HfZrAuAg (P4mm, #99), neutral hafnium vacancy defect, 32-site supercell, all Δμ = 0 relative to the elemental phases
functional: SevenNet-0 (machine-learned potential)
defect formation energy: 2.42 eV

PtPd5 (C2/m, #12), neutral hydrogen at an interstitial site, 36-site supercell, μ_Pt at the Pt-rich limit
functional: DFT-PBEsol
defect formation energy: -0.15 eV

Bi3O2S3 (I4/mmm, #139), neutral bismuth vacancy defect, 4e site (0, 0, 0.21), under Bi-rich conditions
functional: r²SCAN+rVV10
defect formation energy: 1.92 eV

Pm2Ni3OsGe4 (P-4m2), neutral Pm vacancy, Pm-rich
functional: DFT-r2SCAN
defect formation energy: 4.48 eV